DFT results

Eu2ZnSi2O7 in P-421m by r²SCAN -> per-atom electron population of the occupied Eu(5d) states 0.7, centre of gravity of the occupied Eu 5d states with respect to the Fermi energy -6.97 eV, per-atom electron population of the occupied Eu(4f) states 7.0, per-atom electron population of the occupied Zn(3d) states 9.9, centre of gravity of the occupied Zn 3d states with respect to the Fermi energy -8.20 eV
γ-InSe in R3m by DFT-LDA -> theoretical width of the largest electronic gap close to E_F 0.220 eV, theoretical HOMO-LUMO energy gap ΔE_HL 0.220 eV [measured: band gap 1.32 eV (rhombohedral, indirect)]
tetragonal NbPd3(112)/hexagonal WC(10-10) interface, lattice match 3 by r²SCAN+rVV10 -> work of separation (WoS) 4.46 J m⁻², shortest nearest-neighbour distance across the interface 2.02 Å, Φ(NbPd3) − Φ(WC) -0.572 eV
ordered In0.5Al0.5F3 in P-31c by r²SCAN -> static dielectric constant 6